With PET-MAD-S 1.6 (machine-learned potential), we obtain for Tl₃In₂I₅ (space group C2/m) a unit cell volume of 857.4 Å³ and a number of atoms in the cell of 20.

With r2SCAN+rVV10, we obtain for Cs₂InCl₅ (space group P4/mmm) a unit cell volume of 275.3 Å³, a number of atoms in the cell of 8 and a volume per atom of 34.41 Å³.

Calculations on LaAl3 (space group R-3m) with CHGNet 0.3.0 (machine-learned potential) yield a unit cell volume (hexagonal axes) of 800.8 Å³ and a number of atoms in the cell of 36.

Calculations on Mg₂Mo₃O₈ (space group P6₃mc) with r2SCANh yield a unit cell volume of 282.1 Å³ and a number of atoms in the cell of 26.

Calculations on In₃BNAs₃ (space group Cm) with PBEsol yield a unit cell volume of 337.4 Å³, a number of formula units Z of 2 and a volume per atom of 21.09 Å³.

Calculations on Cu₂HgSiSeS₂Te (space group Cm) with PBEsol yield a unit cell volume of 345.5 Å³ and a number of atoms in the cell of 16.

Calculations on Sr₂Mn₂O₅ (space group Ama2) with r2SCAN+U yield a unit cell volume of 478.1 Å³ and a number of atoms in the cell of 36.

Calculations on NiRh₃Zr₈ (space group P422) with HSE06 yield a unit cell volume of 232.4 Å³ and a number of atoms in the cell of 12.

Calculations on ScV₂Ga₄ (space group I4/mmm) with PBEsol yield a unit cell volume (14 atoms) of 210.6 Å³.

With HSE06, we obtain for Ba₄SbCl₅ (space group Immm) a unit cell volume of 768.1 Å³ and a number of atoms in the cell of 20.

With MACE-MPA-0 (machine-learned potential), we obtain for RbBiRu₂O₆ (space group P4/mmm) a unit cell volume of 127.9 Å³, a number of formula units Z of 1 and a volume per atom of 12.79 Å³.

Calculations on ordered Cd₀.₂₅Mg₀.₇₅O (space group R3̄m) with mBEEF yield a unit cell volume (hexagonal axes, 24 atoms) of 246.0 Å³.

Calculations on Cd₃S₂Se (space group P31m) with PBEsol yield a unit cell volume of 310.9 Å³ and a number of formula units Z of 2.

Calculations on delafossite AgRhO₂ with r2SCAN+rVV10 yield a unit cell volume (hexagonal axes) of 151.1 Å³, a number of atoms in the cell of 12 and a volume per atom of 12.59 Å³.

With r2SCAN+rVV10, we obtain for Y2O2Te (space group I4/mmm) a unit cell volume of 189.5 Å³ and a number of formula units Z of 2.

With HSE06, we obtain for AgAl₂Te₄ (space group P4̄2m) a unit cell volume of 223.8 Å³ and a number of atoms in the cell of 7.

With PBEsol, we obtain for Sr₂BiCl (space group R3̄m) a unit cell volume (hexagonal axes) of 409.5 Å³ and a number of formula units Z of 3.

With PET-OMat-S (machine-learned potential), we obtain for Al₂AsSb (space group P4̄m2) a unit cell volume of 107.1 Å³, a number of formula units Z of 1 and a volume per atom of 26.76 Å³.

Calculations on ZrMoN₂ (space group P3̄m1) with SevenNet-l3i5 (machine-learned potential) yield a unit cell volume (Z = 1) of 45.65 Å³.

With PBEsol, we obtain for zinc-blende CdSe (space group F4̄3m) a unit cell volume of 225.0 Å³ and a number of atoms in the cell of 8.

With AM05, we obtain for Pt₂CuIn (space group I4/mmm) a unit cell volume (8 atoms) of 120.3 Å³.

Calculations on Ga2InAsSb2 (space group Imm2) with LDA yield a unit cell volume (12 atoms) of 333.1 Å³ and a volume per atom of 27.76 Å³.

With r2SCAN, we obtain for Co₅GeB₂ (space group I4/mcm) a unit cell volume of 308.2 Å³ and a number of atoms in the cell of 32.

With GFN1-xTB (tight binding), we obtain for Si8Ge7C (space group F-43m) a unit cell volume (64 atoms) of 1362 Å³ and a volume per atom of 21.29 Å³.